{"formula": "Cu6 Ge1 Zn2", "sg": "Cmcm, orthorhombic", "xc": "r2SCAN meta-GGA", "cell volume (Z = 4) [Å³]": 443.2}
{"formula": "In1 Te1 Zn1", "sg": "Imm2, orthorhombic", "xc": "r2SCAN+rVV10", "cell volume (36 atoms) [Å³]": 1005}
{"formula": "Al4 Ni1 Rh3", "sg": "P4/mmm, tetragonal", "xc": "AM05", "volume of the unit cell [Å³]": 102.2, "number of atoms in the cell": 8}
{"formula": "In1 N6 Sc3 Y2", "sg": "P3m1, trigonal", "xc": "r2SCAN meta-GGA", "volume of the unit cell [Å³]": 151.9, "number of formula units Z": 1}
{"formula": "Cd1 Mg4 S1 Te6 Zn2", "sg": "Cm, monoclinic", "xc": "DFT (PBEsol)", "cell volume V (28 atoms) [Å³]": 844.4}
{"formula": "MgHg4Se5", "sg": "I-4m2", "xc": "PET-OMat-S (machine-learned potential)", "unit cell volume [Å³]": 599.9, "number of formula units Z": 2}
{"formula": "Rh1 Si2 Sr1 Tc1", "sg": "P4/nmm, tetragonal", "xc": "r2SCAN meta-GGA", "volume of the unit cell (Z = 2) [Å³]": 183.3}
{"formula": "As4 B3 Ga1", "sg": "Pmm2, orthorhombic", "xc": "GFN1-xTB (tight binding)", "volume of the conventional unit cell (8 atoms) [Å³]": 123.5}
{"formula": "AgInS2", "sg": "P21/m", "xc": "r2SCAN meta-GGA", "unit cell volume (8 atoms) [Å³]": 181.8}
{"formula": "Mn2 Ni1 O12 P3", "sg": "C2, monoclinic", "xc": "r2SCAN+U", "unit-cell volume [Å³]": 834.5, "number of atoms in the cell": 72, "volume per atom [Å³]": 11.59}
{"formula": "Al1 Fe1 Ru1 Zr1", "sg": "F-43m, cubic", "xc": "r2SCAN meta-GGA", "unit-cell volume (Z = 4) [Å³]": 234.8}
{"formula": "Ga1 La1 Te2", "sg": "Pmc2_1, orthorhombic", "xc": "DFT-LDA", "volume of the conventional unit cell [Å³]": 220.9, "number of formula units Z": 2}
{"formula": "MnP-type CoP", "xc": "SevenNet-l3i5 (machine-learned potential)", "conventional cell volume (8 atoms) [Å³]": 91.50}
{"formula": "Ta1 W1", "sg": "Cmme, orthorhombic", "xc": "EAM (force field)", "volume of the conventional unit cell (Z = 4) [Å³]": 134.5}
{"formula": "La1 Na1 O6 Sn2", "sg": "R3, rhombohedral", "xc": "HSE06 hybrid DFT", "unit-cell volume (hexagonal axes, Z = 3) [Å³]": 382.8}
{"formula": "Cd3 Hg1 S4", "sg": "P-43m, cubic", "xc": "PET-OMAD-S (machine-learned potential)", "unit cell volume [Å³]": 199.0, "number of atoms in the cell": 8}
{"formula": "Pb3MgHg2Te6", "sg": "Cmmm", "xc": "MACE-MPA-0 (machine-learned potential)", "volume of the conventional unit cell [Å³]": 776.1, "number of atoms in the cell": 24}
{"formula": "Mg1 Rh2 Sn4", "sg": "R-3m, rhombohedral", "xc": "r2SCAN meta-GGA", "conventional cell volume (hexagonal axes, 21 atoms) [Å³]": 459.9}
{"formula": "Hf2 Pt1 S4 Se2", "sg": "P3m1, trigonal", "xc": "MACE-MPA-0+D3(BJ) (machine-learned potential)", "volume of the unit cell [Å³]": 192.7, "number of formula units Z": 1}
{"formula": "Fr3 H9 Rh2", "sg": "P6_3/mmc, hexagonal", "xc": "r2SCAN meta-GGA", "unit-cell volume (28 atoms) [Å³]": 553.6}
{"formula": "Bi1 O4 Te1", "sg": "Cc, monoclinic", "xc": "HSE06+D3", "unit-cell volume (Z = 8) [Å³]": 648.5}
{"formula": "ScCo5P3", "sg": "Pnma", "xc": "r2SCAN meta-GGA", "cell volume (Z = 4) [Å³]": 413.3, "volume per atom [Å³]": 11.48}
{"formula": "CdSnSTe", "sg": "Pm", "xc": "PET-OMat-S (machine-learned potential)", "unit cell volume [Å³]": 235.0, "number of atoms in the cell": 8}
{"formula": "C6H4ClNO", "sg": "P21", "xc": "r2SCAN+D3(BJ)", "unit cell volume [Å³]": 299.2, "number of atoms in the cell": 26}
{"formula": "Ge1 Te1", "sg": "P6_3mc, hexagonal", "xc": "r2SCAN+rVV10", "cell volume V (Z = 4) [Å³]": 226.9, "volume per atom [Å³]": 28.36}
{"formula": "Cr2 Se1 Te1", "sg": "Amm2, orthorhombic", "xc": "DFT (PBEsol)", "volume of the unit cell [Å³]": 154.2, "number of formula units Z": 2, "volume per atom [Å³]": 19.27}
{"formula": "Np2 Pu1 Rb2 Te6", "sg": "C2/m, monoclinic", "xc": "r2SCAN+rVV10", "conventional cell volume (22 atoms) [Å³]": 900.9, "volume per atom [Å³]": 40.95}
{"formula": "Cd1 S1 Se2 Zn2", "sg": "Cm, monoclinic", "xc": "WC", "volume of the unit cell (Z = 2) [Å³]": 283.0}
{"formula": "Ba3Hf2S7", "sg": "I4/mmm", "xc": "SevenNet-0 (machine-learned potential)", "volume of the conventional unit cell [Å³]": 643.5, "number of formula units Z": 2}
{"formula": "Au3 Co1 Zr2", "sg": "P4mm, tetragonal", "xc": "r2SCAN meta-GGA", "cell volume (Z = 1) [Å³]": 106.6}
{"formula": "As1 C3 Hf2 Nb2", "sg": "P6_3/mmc, hexagonal", "xc": "DFT (PBEsol)", "conventional cell volume (16 atoms) [Å³]": 209.0, "volume per atom [Å³]": 13.06}
{"formula": "Li5 Pd1", "sg": "P6_3/mmc, hexagonal", "xc": "DFT (PBE)", "unit cell volume (12 atoms) [Å³]": 205.8}